First-principles data

r²SCAN+U run on CsV(SO4)2 in P-3 finished: unit cell volume = 183.7 Å³, number of formula units Z = 1, volume per atom = 15.31 Å³